First-principles data

CuLaOSe(1 0 2) surface [P4/nmm, No. 129] by the study of adsorption in HSE06 (starting from r²SCAN+rVV10's structures) => adsorption energy E_ads of CO calculated with the HSE06 hybrid functional -0.45 eV